We ran DFT-r2SCAN on tetragonal CaGa2SnN4 [No. 121] and found that its density ρ is 5.35 g cm⁻³, its energy above the convex hull of competing phases is 162 meV atom⁻¹ and its cohesive energy of the solid is 4.24 eV/atom.

When cubic Mo3Cr [No. 225] is calculated with DFT-r2SCAN, the density ρ is 9.56 g cm⁻³, the energy above the convex hull of competing phases is 116 meV atom⁻¹, the cohesive energy of the solid is 4.98 eV/atom and the density of states at the Fermi energy is 0.48 per eV per atom.